Calculated properties

## Ag4Co3IrO8 (R-3m)
r²SCAN+U results
average volume per atom: 11.5 Å^3/atom

## Zr-Ir-Rh-In compound Zr3Ir2RhIn3 (P-62m)
r²SCAN+SOC results
average volume per atom: 18.8 Å^3/atom

## Ba-Au-Ga compound Ba2AuGa2 (C2/c)
r²SCAN results
average volume per atom: 29.0 Å^3/atom

## ordered Cd0.25Zn0.75Te (I-42m)
PBEsol results
average volume per atom: 29.4 Å^3/atom

## Nb2O3F3 (C2/c)
r²SCAN results
average volume per atom: 15.6 Å^3/atom

## Ca-Ni-Pt-Al compound Ca2NiPt3Al4 (P-4m2)
r²SCAN results
average volume per atom: 18.2 Å^3/atom

## Ta-Pt compound Ta4Pt (I4/m)
PET-OMat-S (machine-learned potential) results
average volume per atom: 17.6 Å^3/atom

## Mg-Cd-Y-Ag compound MgCd2Y4Ag (I4mm)
r²SCAN results
average volume per atom: 25.8 Å^3/atom

## manganese indium tin oxide (MnIn2SnO6) (R3)
r²SCAN+U results
average volume per atom: 12.4 Å^3/atom

## Nb-Pt-Zn compound NbPtZn (P-6m2)
HISS results
average volume per atom: 15.2 Å^3/atom

## sodium chromium oxide (Na2CrO2) (P-3m1)
r²SCAN results
average volume per atom: 13.4 Å^3/atom

## GeC (P3m1)
GFN1-xTB (tight binding) results
average volume per atom: 12.4 Å^3/atom